Calculated properties

orthorhombic ordered W0.5Mo0.5Ge0.5Si1.5 (Amm2) was studied in PET-MAD-S 1.6 (machine-learned potential), where its unit-cell volume (12 atoms) equals 164.6 Å³.
Within r²SCAN, Ru3CoAgAl4 (Fmm2) is found to have a cell volume of 500.1 Å³ and a number of formula units Z of 4.
monoclinic PbSi3Ge4 (Pm) was studied in r²SCAN, where its unit cell volume (8 atoms) equals 188.6 Å³.
Zn5Se4Te (R3m) was studied in PET-OMAD-S (machine-learned potential), where its volume of the conventional unit cell (hexagonal axes) equals 704.1 Å³ and its number of formula units Z equals 3.
Within r²SCAN, tetragonal Ba2HBr2F (P4/nmm) is found to have a volume of the conventional unit cell of 306.0 Å³, a number of formula units Z of 2 and a volume per atom of 25.50 Å³.
Within r²SCAN+D4, triclinic (C4H8O2)(C2I4) (P-1) is found to have a volume of the unit cell (20 atoms) of 331.4 Å³.
NbSi2C3 (P63mc) was studied in GGA-PBEsol, where its volume of the conventional unit cell equals 138.3 Å³, its number of formula units Z equals 2 and its volume per atom equals 11.53 Å³.
tetragonal YMgRh2 (P4/mmm) was studied in r²SCAN, where its unit cell volume equals 69.28 Å³, its number of formula units Z equals 1 and its volume per atom equals 17.32 Å³.
Within r²SCAN, orthorhombic RbY4Ge5 (Cmcm) is found to have a unit cell volume of 1094 Å³, a number of formula units Z of 4 and a volume per atom of 27.35 Å³.
Within r²SCAN+U+rVV10, rhombohedral LiCoCl3 (R3c) is found to have a unit-cell volume (hexagonal axes, 30 atoms) of 560.1 Å³ and a volume per atom of 18.67 Å³.
Within SCAN+rVV10, hexagonal Kr (krypton) (P63/mmc) is found to have a unit-cell volume of 85.08 Å³ and a number of atoms in the cell of 2.
rhombohedral Sr3MoO6 (R-3) was studied in r²SCAN+rVV10, where its volume of the conventional unit cell (hexagonal axes) equals 440.7 Å³, its number of atoms in the cell equals 30 and its volume per atom equals 14.69 Å³.
Within r²SCAN, tetragonal Pr2MoC2 (P42/mnm) is found to have a unit cell volume of 360.0 Å³ and a number of formula units Z of 4.
monoclinic ordered Cd0.75Zn0.25S0.75Se0.25 (Pm) was studied in GGA-PBEsol, where its conventional cell volume (8 atoms) equals 193.2 Å³.
tetragonal Y5CoHg4 (P4/mmm) was studied in PET-OMat-S (machine-learned potential), where its cell volume equals 244.7 Å³, its number of atoms in the cell equals 10 and its volume per atom equals 24.47 Å³.
orthorhombic VW3Se8 (Pmm2) was studied in rev-vdW-DF2, where its unit-cell volume equals 244.5 Å³ and its number of formula units Z equals 1.
Within r²SCAN, hexagonal ScPdAl (P-62m) is found to have a unit-cell volume of 157.8 Å³ and a number of atoms in the cell of 9.
monoclinic Ta3Fe2Si (P2/m) was studied in r²SCAN, where its unit cell volume equals 1128 Å³, its number of formula units Z equals 13 and its volume per atom equals 14.46 Å³.
Within r²SCAN, monoclinic Cu4Ti3O8 (P2/m) is found to have a cell volume (Z = 1) of 180.0 Å³.
orthorhombic ordered Hg0.25Cd0.75Te0.5Se0.5 (Pmn21) was studied in r²SCAN+rVV10, where its unit cell volume equals 504.0 Å³, its number of atoms in the cell equals 16 and its volume per atom equals 31.50 Å³.
Within DFT-LDA, tetragonal Sr2CuZnN (P4/mmm) is found to have a volume of the conventional unit cell (5 atoms) of 101.3 Å³.
monoclinic K2CO3 (potassium carbonate) (P21/m) was studied in GGA-PBEsol, where its conventional cell volume (Z = 2) equals 197.6 Å³.
Within MACE-MPA-0 (machine-learned potential), monoclinic AgBi3O6 (P2/m) is found to have a cell volume of 159.8 Å³, a number of atoms in the cell of 10 and a volume per atom of 15.98 Å³.
Within r²SCAN+rVV10, cubic CsAg3VS4 (P-43m) is found to have a volume of the unit cell (Z = 1) of 244.9 Å³ and a volume per atom of 27.21 Å³.